[PBEsol] orthorhombic MgO₄Y₂ (Cmce, orthorhombic) (remark: without LO-TO splitting): highest optical phonon frequency at Γ = 713 cm^-1